Simulation summary

crystal; symmetry; system; theory; static refractive index in the independent-particle approximation; long-wavelength birefringence in the independent-particle approximation
Cu2 Hg1 S3 Se1 Si1; Cm, #8; gap: own, wavelength: 589, thickness: 500; r2SCAN with independent particles and r2SCANh's gap, at long wavelengths; 2.801; 0.117
TlBC4N4; I41/a; gap: G0W0, wavelength: 589, thickness: 500; r2SCAN+rVV10 with independent particles and G0W0's gap, at long wavelengths; 1.65; 0.020